DFT results

At the PET-OMAD-S (machine-learned potential) level, Al$_{2}$ZrB$_{6}$ [R$\bar{3}$m] shows a ΔH$_{f}$ of -0.3 eV atom⁻¹.

At the PBEsol level, Al3NP2 [P63mc] (remark: without LO-TO splitting) shows an ω$_{max}$(Γ) of 707 cm-1.

At the r2SCAN level, RhHfSr [P4/nmm] shows a Re(ε) at 633 nm of 1.4 and an ε$_{2}$ at 633 nm of 17.

At the r2SCAN level, TiNbSn [P63/mmc] shows an interband ε$_{2}$ at 0.5 eV of 38, an interband ε$_{2}$ at 0.75 eV of 37, an interband ε$_{2}$ at 1 eV of 36, an interband ε$_{2}$ at 1.25 eV of 31, an interband ε$_{2}$ at 1.5 eV of 29 and an interband ε$_{2}$ at 2 eV of 22.

At the r²SCAN+rVV10 with HSE06 band edges level, C2/m Ga4GeO8(001) on P41212 TeO2(100) shows a valence band step from the substrate to the film of -2.81 eV and a conduction band step from the substrate to the film of -2.68 eV.

According to r2SCAN, the (10-1) surface of CaAsO3 [P-1] (ending in As over O) has a tensile surface stress τ averaged over in-plane directions of 0.3 N/m.

At the r²SCAN+rVV10 level, the (01$\bar{1}$8) facet of La$_{4}$Te$_{3}$S [R$\bar{3}$m] shows a surface energy per unit area of 0.6 J m⁻².

According to r2SCAN, Al$_{3}$Ag$_{2}$NiZr$_{2}$Sc [Amm2] has a principal component of the electric field gradient at the silver site of 5.18 ×10²¹ V/m² and a (V$_{xx}$ − V$_{yy}$)/V$_{zz}$ at the Ag site of 0.58.